compound  space group  case  method  remark  result
C1 Mg1 Zr3  Cmcm  -  r2SCAN  metallic, and in good metals electrons carry most of the heat  Pugh ratio (K/G) 1.73; compressional wave velocity 5.78 km/s; transverse acoustic velocity 3.30 km/s; average sound velocity 3.67 km/s; Debye temperature 406 K; lower limit of lattice thermal conductivity 0.95 W/m·K
ordered Ta₀.₅Nb₀.₅Al  P4/mmm  -  r2SCAN  -  ρ × λ (worst axis) 16.1 ×10⁻¹⁶ Ω m²
Zr2Se  P63/mmc  -  GFN1-xTB (tight binding)  doubtful: it relaxed to a cell whose proportions differ from the given one's by over 8%  minimum optical phonon frequency ω_min at the Γ point (imaginary modes negative) 38.01 cm-1
BaGeF6  R-3  -  r2SCAN  -  electron effective mass in the ab plane 0.61 m0; electron effective mass me* along the c direction 0.67 m0
beryllium sulphate  R3̄  -  r2SCAN+rVV10  -  energy per unit area required to peel a layer from the bulk 12.9 meV/Å^2; non-dispersion part of the exfoliation energy 1.9 meV/Å^2
Ni8 Rh2 Ru1  C2/m  -  HSE06  -  theoretical energy band gap 0.00 eV
Fe1 Na2 Ni2 O6  C2/m  -  r2SCAN+U  -  absolute value of eQV_zz/h at the nickel nucleus 5.70 MHz; highest NQR transition frequency for Ni 3.24 MHz; EFG Vzz (Fe) 2.26 ×10²¹ V/m²; ηQ(Fe) 0.94
S2 Sc1 Tl1  P6₃/mmc  -  r2SCAN + SOC  The undoped crystal's own electrons and holes change the coefficient by 10 μV/K or more up to 10¹⁸ per cm³ at 900 K, and the second set's often at heavier doping and lower temperature too. Those values hang on the gap, and on giving electrons and holes the same relaxation time. r2SCAN usually makes a gap too narrow. HSE06 gives these bands a gap of 1.27 eV  relaxation-time-normalized electrical conductivity of the undoped crystal parallel to the a axis at 600 K 0.00039 ×10¹⁸ per Ω m s; relaxation-time-normalized electrical conductivity of the undoped crystal parallel to the a axis at 900 K 0.018 ×10¹⁸ per Ω m s; ratio of c-axis electrical conductivity to relaxation time at 600 K without doping 0.0010 ×10¹⁸ per Ω m s; ratio of c-axis electrical conductivity to relaxation time at 900 K without doping 0.042 ×10¹⁸ per Ω m s
Ag1 As2 Ga3 Se2  P4̄m2  C(As) defect, in the growth limit that most favours this defect  r2SCAN with HSE06 band edges  -  charge-state 0 formation energy (EF at the VB maximum) 2.45 eV; charge-state -1 formation energy (EF at the VB maximum) 2.50 eV
K3Cu3P2  R-3m  at 2 GPa  PBEsol  -  minimum optical phonon frequency ω_min at the Γ point (imaginary modes negative) 94.77 cm-1
Al4 La1 Pd2  Pnma  -  r2SCAN  -  plasma energy ħω_p 3.66 eV; root mean square (RMS) electron velocity on the Fermi surface 5.04 ×10⁵ m/s; ρλ 19.7 ×10⁻¹⁶ Ω m²; ħω_p,min 2.56 eV; plasma frequency along the direction where it is highest 5.10 eV; ρλ along the most favorable axis 11.0 ×10⁻¹⁶ Ω m²
C8H5BF3IO4  P-1  -  r2SCAN+rVV10  -  ⟨V_Bader⟩(C) 9.6 Å3; ⟨V_Bader⟩(H) 5.3 Å3; ⟨V_Bader⟩(B) 2.0 Å3; ⟨V_Bader⟩(O) 16.8 Å3; ⟨V_Bader⟩(I) 27.8 Å3; ⟨V_Bader⟩(F) 15.2 Å3
Au1 Ge1 Tm1  P6₃mc  -  r2SCAN  -  ε2 at 3 eV excluding the intraband (Drude) term 15; ε2 at 5 eV excluding the intraband (Drude) term 9.9
Lu(SeO3)F  P21/c  -  r2SCAN  -  single-crystal elastic constant C44 46.5 GPa; single-crystal elastic constant C55 37.7 GPa; single-crystal elastic constant C66 47.1 GPa; single-crystal elastic constant C15 -10.4 GPa; single-crystal elastic constant C25 -14.4 GPa; single-crystal elastic constant C35 -11.1 GPa
Ce3 Cr1 N6  Cmc2₁  -  r2SCAN  -  EFG Vzz (Cr) -5.10 ×10²¹ V/m²; ηQ(Cr) 0.35; absolute value of eQV_zz/h at the chromium nucleus 18.5 MHz; highest NQR transition frequency for Cr 9.44 MHz
HfSSe/HfS₃ heterobilayer  -  -  r2SCAN+rVV10 with HSE06 band edges  this method failed a lab check: barrier for holes  band offset VBM(HfS₃) − VBM(HfSSe) -0.378 eV